[a thermal average over PBEsol's bands (fitted to HSE06's, with spin-orbit coupling)] CaAl2Si2-type BaMg2As2 in P-3m1, trigonal, carriers: holes: m*_h,cond (HSE06 bands) = 0.569 m_e
[a thermal average over PBEsol's bands (fitted to HSE06's, with spin-orbit coupling)] KMgP in P4/nmm, tetragonal: m*_h,cond (HSE06 bands) = 1.067 m_e
[a thermal average over PBEsol's bands (fitted to HSE06's, with spin-orbit coupling)] ZnSc2S4 in Fd-3m: m*_h,cond (HSE06 bands) = 0.861 m_e